We ran PBEsol on HSE06 bands + SOC on electrons in FeSi-type RuSi [P213] and found that its maximum phonon energy is 59 meV.

When the (1 1 0) surface plane of Th3La2 [Immm] is calculated with r2SCAN+rVV10, the electron work function is 3.47 eV.

When PdNaCsSb2 [Cmcm] is calculated with r2SCAN+rVV10, the E_hull is 6 meV per atom, the cohesive energy is 2.95 eV atom⁻¹, the density is 5.35 g/cm^3 and the DFT+SOC formation energy is -0.560 eV atom⁻¹.

When FeSb4 [C2221] is calculated with r²SCAN, the hole mass along the a-axis is 1.3 m₀, the effective hole mass along the crystallographic c axis is 2.2 m₀ and the b-axis hole mass mh,b is 5.9 m₀.

We ran GGA-PBEsol on Hf2LaBaO6 [P4/mmm] (remark: without LO-TO splitting) and found that its ω_max(Γ) is 736 cm^-1.

When ordered Sn0.25Ge0.125Si0.625 [P3m1] is calculated with TPSS, the V/N is 24.3 A^3/atom.

When RbHoO2(10-14) deposited on RuAs2(001) is calculated with r2SCAN+rVV10 with HSE06 band edges (remark: 4f levels left out), the barrier height for holes going from the film to the substrate is -2.06 eV and the barrier height for electrons going from the substrate to the film is 2.01 eV.

We ran r²SCAN on GaInZnSc [Pmmm] and found that its optical dielectric constant (real part, 633 nm) is -10 and its dielectric loss factor ε″ at 633 nm wavelength is 38.

We ran HSE06 + SOC on conduction electrons in TaNa3F8 [C2/c] (remark: The electrons are so heavy that they may hop rather than move in bands, which the calculation assumes) and found that its Seebeck coefficient at 300 K and a carrier concentration of 1e+18 cm⁻³ is -749 μV K⁻¹, its Seebeck coefficient at 300 K and a carrier concentration of 1e+19 cm⁻³ is -550 μV K⁻¹, its Seebeck coefficient at 300 K and a carrier concentration of 1e+20 cm⁻³ is -353 μV K⁻¹ and its Seebeck coefficient at 300 K and a carrier concentration of 1e+21 cm⁻³ is -162 μV K⁻¹.

We ran r²SCAN on Mn3YGe2 [P63/mmc] and found that its calculated electronic band gap is 0.00 eV.

We ran r²SCAN on Tl2Y4Cu4S9 [C2/m] and found that its E_hull is 1 meV per atom, its cohesive energy is 4.76 eV atom⁻¹, its density is 5.34 g/cm^3 and its DFT+SOC formation energy is -1.439 eV atom⁻¹.

When FeSrO3 [C2/m] is calculated with r2SCAN+U shifted to the HSE06 gap, the lowest photon energy with direct absorption coefficient α_dir ≥ 1 μm⁻¹ is 3.83 eV, the calculated offset of the absorption onset above the band gap is 0.05 eV, the lowest photon energy with direct absorption coefficient α_dir ≥ 10 μm⁻¹ is 4.24 eV, the direct optical absorption coefficient α at λ = 589 nm is 0.00 per μm and the photovoltaic efficiency limit of a 0.5 μm film from direct optical transitions is 0.2 %.